First-principles data

Within the study of doping limits (r2SCAN, against HSE06's band edges), orthorhombic perovskite BaTiO₃ is found to have an EC − EF at the n-type doping limit of -0.67 eV, a p-type Fermi level limit above Ev of 1.04 eV and a minimum of the electron and hole doping limits of -0.67 eV.
Within the study of doping limits (r2SCAN, against HSE06's band edges), Zn₂TeO₅ in C2/c is found to have an EC − EF at the n-type doping limit of 0.01 eV.
Within the study of doping limits (r2SCAN, against HSE06's band edges), AgGaTeS in Cc is found to have an EC − EF at the n-type doping limit of 0.49 eV, a p-type Fermi level limit above Ev of -0.09 eV and a minimum of the electron and hole doping limits of -0.09 eV.
K3CdB5O10 in P21/c was studied in the study of doping limits (r2SCAN, against HSE06's band edges), where its EC − EF at the n-type doping limit equals 1.48 eV.